Computed values

Formula & Space group & System & Method & Real part of the refractive index at 589 nm (provided the direct gap exceeds the photon energy) & Double refraction at 589 nm (if that is longer than the direct-gap wavelength) \\
\hline
Cu$_{16}$Cd$_{7}$ZnSi$_{8}$S$_{32}$ & Cm & gap: HSE06, wavelength: 589, thickness: 500 & r2SCAN with independent particles and HSE06's gap, at 589 nm & 2.60 & 0.063 \\